DFT results

We ran PBE+D3(BJ) on WSSe (R3m) and found that its volume of the conventional unit cell (hexagonal axes, 9 atoms) is 166.5 Å³.
When Cs2CuCdCl6 (I4/mmm) is calculated with r2SCAN+rVV10, the unit cell volume is 536.0 Å³ and the number of atoms in the cell is 20.
We ran LDA on Zr3RuRhPtIn3 (P-6) and found that its unit cell volume (Z = 1) is 162.6 Å³.
When Sc4Au2ZnAl (R-3m) is calculated with HSE06, the conventional cell volume (hexagonal axes) is 465.5 Å³ and the number of formula units Z is 3.